Calculations on rhombohedral cesium strontium trifluoride [No. 167] with r²SCAN yield a unit cell volume (hexagonal axes, Z = 6) of 643.2 Å³. Calculations on tetragonal ZnPt4MgLi2 [No. 141] with r²SCAN yield a unit cell volume of 438.7 Å³ and a number of formula units Z of 4. With PBEsol, we obtain for Sc6HfGeN [F-43m] a unit cell volume (Z = 4) of 699.2 Å³ and a volume per atom of 19.42 Å³. With r2SCAN+rVV10, we obtain for orthorhombic WZrSi2 [No. 47] a unit cell volume of 63.49 Å³, a number of atoms in the cell of 4 and a volume per atom of 15.87 Å³. Calculations on orthorhombic Ga3P2As [No. 44] with PBE yield a unit cell volume of 261.0 Å³ and a number of formula units Z of 2. Calculations on tetragonal VNbO5 [No. 129] with SevenNet-l3i5+D3(BJ) (machine-learned potential) yield a volume of the unit cell (14 atoms) of 193.2 Å³. Calculations on monoclinic cesium tetrafluoroantimonate [No. 5] with PET-MAD-S 1.6 (machine-learned potential) yield a unit cell volume (12 atoms) of 262.7 Å³. Calculations on cubic SnAg3NaTe4 [No. 215] with SevenNet-l3i5 (machine-learned potential) yield a cell volume V of 321.0 Å³, a number of formula units Z of 1 and a volume per atom of 35.67 Å³. With MACE-MPA-0 (machine-learned potential), we obtain for tetragonal CrPO5 [No. 85] (remark: doubtful: it relaxed to a cell whose proportions differ from the given one's by over 8%) a cell volume of 197.6 Å³, a number of formula units Z of 2 and a volume per atom of 14.12 Å³. With PBEsol, we obtain for rhombohedral KFrCl2 [No. 166] a cell volume (hexagonal axes, Z = 3) of 438.3 Å³ and a volume per atom of 36.53 Å³. With r2SCAN0, we obtain for BeAl15Hf7VO40 [P1] a cell volume (Z = 1) of 696.3 Å³. Calculations on tetragonal ScTlK2Cl6 [No. 123] with PBEsol yield a volume of the unit cell (Z = 1) of 320.3 Å³. Calculations on BaTl2Se2O8 [R-3m] with SOGGA yield a unit-cell volume (hexagonal axes) of 645.7 Å³, a number of formula units Z of 3 and a volume per atom of 16.56 Å³. Calculations on rhombohedral Cd4S2SeTe [No. 160] with Stillinger-Weber (force field) yield a unit cell volume (hexagonal axes) of 662.9 Å³ and a number of formula units Z of 3. Calculations on orthorhombic HgMg2S2Te [No. 36] with HSE06 yield a unit-cell volume (Z = 4) of 639.5 Å³ and a volume per atom of 26.65 Å³. With r²SCAN, we obtain for chalcopyrite-type NaPN2 a volume of the unit cell (Z = 4) of 171.7 Å³.